{"formula": "Al1 C2 P1 V4", "sg": "P-6m2, hexagonal", "xc": "DFT-r2SCAN", "density of states within about 0.2 eV of the Fermi level [states/eV per atom]": 0.448}
{"formula": "Ga1 Hg2 Rb1 Te4", "sg": "I222, orthorhombic", "xc": "GW (G0W0@PBEsol)", "calculated smallest direct gap [eV]": 1.938}
{"formula": "O11 Zr6", "sg": "Pmm2, orthorhombic", "case": "p-type transport", "xc": "HSE06 + SOC", "highest power factor over relaxation time (300 K) [×10¹⁰ W/(m K² s)]": 4.1, "highest power factor over relaxation time (600 K) [×10¹⁰ W/(m K² s)]": 7.7, "highest power factor over relaxation time (900 K) [×10¹⁰ W/(m K² s)]": 12}
{"formula": "CsFe2Cl6", "sg": "C2", "xc": "r2SCAN+U+rVV10", "energy above hull [meV/atom]": 105, "density [g/cm³]": 2.61}
{"formula": "Nb1 O4 V1", "sg": "Cmm2, orthorhombic", "xc": "r2SCAN+U", "Neel temperature [K]": 43, "mean field temperature [K]": 63, "Curie Weiss temperature [K]": 19, "magnon bandwidth [meV]": 26, "fastest magnon speed [km/s]": 6.0, "slowest magnon speed [km/s]": 1.5}
{"formula": "Ba2 Hf1 N4 Ti1", "sg": "P4mm, tetragonal", "xc": "DFT-r2SCAN", "electron density of states mass [m_e]": 1.1, "effective density of conduction states at 300 K [per cm³]": 2.9e+19, "distance to the next conduction band [eV]": 0.55, "hole mass [m_e]": 0.83, "hole density of states mass [m_e]": 4.4, "effective density of valence states at 300 K [per cm³]": 2.3e+20}
{"formula": "Cd1 Cl8 In2 Np1", "sg": "P2/m, monoclinic", "xc": "r2SCAN+rVV10", "distance to the next valence band of its spin [eV]": 0.01}
{"formula": "In3 Ni2 Y1", "sg": "Cmcm, orthorhombic", "xc": "DFT-r2SCAN", "permittivity at 633 nm (ε1)": -1.7, "permittivity at 633 nm (ε2)": 18}